stannous sulfide (SnS) (Amm2) by r2SCAN+rVV10 -> interband part of Im ε(ω) at a photon energy of 3 eV 16, interband part of Im ε(ω) at a photon energy of 5 eV 8.5
C14H8Se2 (P2_1/c), using the C14H8S2 cell parameters by GW (G₀W₀@PBEsol) -> calculated bandgap energy 3.8 eV
Ge2TeS (P2_1/m) by DFT-r2SCAN -> mean Ge on-site force constant 70 N/m, mean Te on-site force constant 75 N/m, mean S on-site force constant 83 N/m
BaSeS (Cmcm) by r2SCAN+rVV10 -> density ρ 4.56 g cm⁻³
Y2Mg2Fe (I4/mmm) by DFT-r2SCAN -> Néel temperature 538 K, mean-field estimate of the ordering temperature 846 K, magnon bandwidth 324 meV
boron monoselenide (BSe) (R-3m), sheet, 2L by r2SCAN+D3(BJ) -> cleaving energy 0.3 J/m^2
Hf8N5 (P-4m2) by DFT-r2SCAN -> C11 314 GPa, C12 214 GPa, C13 132 GPa, C33 338 GPa, C44 125 GPa, C66 77.9 GPa
MnNi5 (P-62m) by PBEsol+DMFT -> largest lasting magnetic moment of any d shell in the paramagnetic regime 3.386 μ_B, largest instantaneous d-electron local moment 3.581 μ_B
strontium silver sulfide (SrAg2S2) (P-3m1) by DFT-r2SCAN -> hole eff. mass (ab plane) 0.93 mₑ, mh* along c 1.3 mₑ
titanium niobium carbide (TiNb3C4) (Cmmm), wavelength: 555, thickness: 200 by PBEsol, from the optical spectrum -> free-carrier plasma frequency ωp 6.38 eV
YCo2B2C (I4/mmm) by DFT-r2SCAN -> mean Bader charge on yttrium atoms 1.86 e, mean Bader charge on cobalt atoms -0.04 e, mean Bader charge on boron atoms 0.35 e, mean Bader charge on carbon atoms -2.49 e
gadolinium zinc aluminum sulfide (Gd3ZnAlS7) (P6_3) by DFT-r2SCAN -> electric field gradient Vzz at Gd -10.4 ×10²¹ V/m², asymmetry parameter η of the Gd EFG tensor 0.16, Gd NQCC (absolute value) 320 MHz, maximum gadolinium nuclear quadrupole resonance (NQR) frequency 161 MHz, electric field gradient Vzz at Zn 15.0 ×10²¹ V/m², asymmetry parameter η of the Zn EFG tensor 0.00
Fe(100) with a MgAl2O4(100) overlayer by r2SCAN+rVV10 (remark: this method missed its lab check) -> out-of-plane static permittivity of the film's bulk crystal 7.88, optical permittivity ε_opt of the film material (bulk crystal, along the film normal) 2.94
barium lanthanum telluride (BaLaTe2) (P6_3/mmc) by r2SCAN+rVV10 -> hyperbolic bandwidth 0.00 eV, mean ε2 over 800–2500 nm (interband only, no Drude term) 4.4
tetragonal ZrO2(001) with a NbSe2(0001) overlayer by r2SCAN+rVV10 -> shortest nearest-neighbour distance across the interface 3.09 Å, interfacial dipole energy -0.0892 eV
Sn4PTe2Se (P2/m) by r2SCAN+rVV10 -> volume per atom 27 A^3/atom
Y5HfN6 (C2/m) by DFT-r2SCAN -> hyperbolic bandwidth 0.00 eV, mean ε2 over 800–2500 nm (interband only, no Drude term) 1.6
cubic C(100) with a hexagonal NbN(10-10) overlayer by r2SCAN+rVV10 -> shortest nearest-neighbour distance across the interface 1.47 Å
3R-WS2 (R3m), -2.4% uniaxial strain along [1-100], other dimensions held by rVV10 -> wavenumber of the lowest-lying optical phonon at the Brillouin zone centre (negative if imaginary) 282.0 cm⁻¹
Mo4AlGeC2 (P-6m2) by DFT-r2SCAN -> Mo 4d orbital occupancy per atom 5.2, barycentre of the filled part of the Mo 4d band referenced to the Fermi energy -3.62 eV, Al 3p orbital occupancy per atom 2.1, barycentre of the filled part of the Al 3p band referenced to the Fermi energy -3.65 eV, Ge 4s orbital occupancy per atom 1.4, barycentre of the filled part of the Ge 4s band referenced to the Fermi energy -9.34 eV
strontium magnesium titanium nitride (SrMg3TiN4) (I4_1/a), Li(Sr) defect, under the most favorable growth conditions for the defect by r2SCAN with HSE06 band edges (remark: further charges may be stable) -> defect formation energy ΔHD,q (q = 0, EF = EV) 2.63 eV, defect formation energy ΔHD,q (q = -1, EF = EV) 3.09 eV
Mg5Ag2In4 (Pbam) by DFT-r2SCAN -> density of states at the Fermi level 0.34 per eV per atom
Pt-Sn compound Pt5Sn2 (P4/mmm), (112) slab by DFT-r2SCAN -> r2SCAN molecular adsorption energy of H2O -0.34 eV
Ti-Ta-Mn-Ni compound TiTaMnNi (F-43m) by rev-vdW-DF2 -> density of electronic states g(E) within roughly 0.2 eV on either side of the Fermi level 1.105 states/eV per atom, mean magnitude of the group velocity on the Fermi surface 2.832 10⁵ m/s